Calculated properties

Task: estimate the r2SCAN+rVV10 result for In2SnO5 [P1].
Answer: unit-cell volume 295.7 Å³, number of formula units Z 3 and volume per atom 12.32 Å³

Q: What does GGA-PBE give for alumina [R3m]?
A: The unit-cell volume (hexagonal axes) is 140.3 Å³, the number of atoms in the cell is 15 and the volume per atom is 9.354 Å³.

Q: What does r²SCAN give for GaAl [C2/m]?
A: The unit cell volume is 132.2 Å³, the number of formula units Z is 4 and the volume per atom is 16.52 Å³.

Task: estimate the PET-OMat-S (machine-learned potential) result for CrFeIr2 [P2/m].
Answer: unit-cell volume 101.8 Å³ and number of formula units Z 2

Task: estimate the PET-OMat-S (machine-learned potential) result for Mo2Al3 [I4/mmm].
Answer: unit cell volume 155.2 Å³ and number of atoms in the cell 10

Task: estimate the HSE12s result for Ba2IrAl [R3m].
Answer: unit cell volume (hexagonal axes) 445.1 Å³, number of formula units Z 3 and volume per atom 37.10 Å³

Q: What does DFT-LDA give for Ti2CuBe3 [R-3m]?
A: The cell volume (hexagonal axes, Z = 3) is 197.1 Å³.

Task: estimate the rev-vdW-DF2 result for Ge2BiGaTe5 [P3m1].
Answer: unit cell volume 260.8 Å³, number of formula units Z 1 and volume per atom 28.98 Å³

Task: estimate the GGA-PBE result for Ba2LuWO6 [Fm-3m].
Answer: volume of the unit cell (40 atoms) 589.2 Å³ and volume per atom 14.73 Å³

Q: What does r²SCAN give for SrMg6Zn4 [P-6m2]?
A: The conventional cell volume (11 atoms) is 232.5 Å³.

Q: What does HSE give for Ag2Fe2TeSe3 [C2]?
A: The unit cell volume is 415.2 Å³ and the number of formula units Z is 2.

Q: What does GGA-PBE give for PdNi2Sn2 [Pmma]?
A: The volume of the unit cell (10 atoms) is 163.4 Å³.

Task: estimate the SevenNet-0 (machine-learned potential) result for IrRu3 [C2/m].
Answer: conventional cell volume 113.1 Å³ and number of formula units Z 2

Task: estimate the SevenNet-0 (machine-learned potential) result for bismuth scandate [R3c].
Answer: cell volume (hexagonal axes, Z = 6) 422.0 Å³

Task: estimate the GGA-PBEsol result for CuHg2BSeS3 [P1].
Answer: unit cell volume (8 atoms) 156.5 Å³

Q: What does r²SCAN give for ordered In0.5Al0.5N [Pna2_1]?
A: The volume of the conventional unit cell is 203.4 Å³ and the number of atoms in the cell is 16.